compound, space group, case, functional, remark, result
GaLa3Si, P21/m, -, HSEsol, -, computed band gap 0.00 eV
BaRu2BP, I4mm, "neutral B vacancy, 25-atom cell", DFT-r2SCAN, -, mean outward shift of the defect site's first shell of neighbours 0.044 Å; largest shift of a host atom 0.050 Å
CGaTaW, P63mc, -, DFT-r2SCAN, -, bulk modulus 213 GPa
Cd3SeTe2, P3m1, -, DFT-PBEsol, without LO-TO splitting, highest zone-center phonon 179 cm-1
Ga2InTe3, C2/m, "I-for-Te substitution, Wyckoff position 4i (0.47, 0, 0.68), at the chemical potential limit that most favours the defect", r2SCAN+rVV10 with HSE06 band edges, -, formation energy with Fermi level at valence band top (charge +1) -0.02 eV; formation energy with Fermi level at valence band top (charge 0) 1.29 eV; formation energy with Fermi level at valence band top (charge -1) 2.13 eV
BiInPt, F-43m, -, DFT-r2SCAN, -, states at the Fermi level 0.34 per eV per atom
CuInPd2Sc4, R-3m, -, DFT-r2SCAN, -, "electrons per atom (filled shells, In 5s) 1.3; band centre from the Fermi level (filled shells, In 5s) -6.07 eV; electrons per atom (filled shells, In 5p) 2.8; band centre from the Fermi level (filled shells, In 5p) -2.37 eV"
ordered Ga0.125Al0.875N, Cm, Mg-for-Ga substitution, r2SCAN with HSE06 band edges, further charges may be stable, transition level above valence band (0/-1) 1.03 eV; transition level below conduction band (0/-1) 4.20 eV
O11SrTa4, P6322, -, DFT-r2SCAN, signs depend on the cell's orientation, electrons' part of the Pockels coefficient (r41) 0.00 pm/V
Gd2SnS5, Pbam, -, DFT-r2SCAN, -, mean spins with what they induce (Gd) 7 μB
N3WY, C2/c, holes, HSE06+SOC, -, Seebeck coefficient at 300 K (doping 1e+18 per cm³) 532 μV/K; Seebeck coefficient at 300 K (doping 1e+19 per cm³) 335 μV/K; Seebeck coefficient at 300 K (doping 1e+20 per cm³) 150 μV/K; Seebeck coefficient at 300 K (doping 1e+21 per cm³) 40 μV/K
Co2Cu7Fe, Pm, -, DFT-r2SCAN, -, formation energy 0.06 eV/atom
CdGa4Bi4Se, R3m, -, DFT-PBEsol, -, lowest optical phonon at the zone centre (negative if imaginary) 21.31 cm⁻¹
CuPd(110) on LaAlO3(10−14) (rhombohedral perovskite structure), -, -, r2SCAN+rVV10 with HSE06 band edges, -, electron barrier 1.91 eV
Al6Ca4CrO16, I-4, -, DFT-r2SCAN, signs depend on the cell's orientation, second-harmonic coefficient (d31) 0.93 pm/V; second-harmonic coefficient (d14) -0.15 pm/V
Ti2IrPdCu2Ga2, P-4m2, -, DFT-r2SCAN, -, states at the Fermi level 0.53 per eV per atom
Cu4Ni2P6Sr3, Immm, -, DFT-r2SCAN, -, resistivity times mean free path along worst axis 25.3 ×10⁻¹⁶ Ω m²
BrClGe, C2/m, -, vdW-DF2, -, lowest optical phonon at the zone centre (negative if imaginary) 36.15 cm⁻¹
ordered Sr0.5Ca1.5Si, Pmc21, -, r2SCAN+SOC, "The undoped crystal's own electrons and holes change the coefficient by 10 μV/K or more up to 10¹⁸ per cm³ at 600 K and up to 10¹⁹ at 900 K, and the second set's often at heavier doping and lower temperature too. Those values, of which some even have their sign reversed, hang on the gap, and on giving electrons and holes the same relaxation time. r2SCAN usually makes a gap too narrow. HSE06 gives these bands a gap of 0.81 eV", undoped Seebeck coefficient with scattering by density of states (600 K) -535 μV/K; undoped Seebeck coefficient with scattering by density of states (900 K) -362 μV/K
AsCaO6Rh, P-31c, -, DFT-r2SCAN, -, magnetic moment 0.22 μB/atom
Fe3GeZn2, R-3m, using the Mg2Fe3Ge cell parameters, DFT-PBEsol, -, magnetic moment 1.02 μB/atom
RbBi2F8, C2/m, -, DFT-r2SCAN, -, daylight through a 10 nm film 93 %; width of hyperbolic range 0.37 eV; mean interband ε2 from 800 to 2500 nm 0.67
Ge2N2O, Cmc21, -, DFT-r2SCAN, -, electron density of states mass 0.32 m_e; effective density of conduction states at 300 K 4.6e+18 per cm³; distance to the next conduction band 2.04 eV; hole mass 2.3 m_e; hole density of states mass 3.2 m_e; effective density of valence states at 300 K 1.5e+20 per cm³
O7PSc3, R3m, holes, r2SCAN+SOC, -, Seebeck coefficient at 900 K (doping 1e+18 per cm³) 857 μV/K; Seebeck coefficient at 900 K (doping 1e+19 per cm³) 659 μV/K; Seebeck coefficient at 900 K (doping 1e+20 per cm³) 460 μV/K; Seebeck coefficient at 900 K (doping 1e+21 per cm³) 263 μV/K